First-principles data

compound	functional	result
Y2SiO5(10-1) [C2/c]/AgScO2(01-12) [R-3m]	r2SCAN+rVV10 with HSE06 band edges	barrier height for holes going from Y2SiO5 to AgScO2 -1.46 eV; barrier height for electrons going from AgScO2 to Y2SiO5 1.58 eV
ZnF2(100) [P4_2/mnm]/CdZnTe2(100) [P-4m2] [zincblende (110)], coincidence cell 3	r2SCAN+rVV10 with HSE06 band edges	barrier height for holes going from ZnF2 to CdZnTe2 -4.19 eV; barrier height for electrons going from CdZnTe2 to ZnF2 0.433 eV
C2/c Nb2O5(111) on C2/c YNbO4(010)	r2SCAN+rVV10 with HSE06 band edges	barrier height for holes going from Nb2O5 to YNbO4 0.771 eV; barrier height for electrons going from YNbO4 to Nb2O5 -0.306 eV
P42/mnm MgF2(100) on P63/mmc MoTe2(0001)	r2SCAN+rVV10 with HSE06 band edges	barrier height for holes going from MgF2 to MoTe2 -5.94 eV; barrier height for electrons going from MoTe2 to MgF2 2.48 eV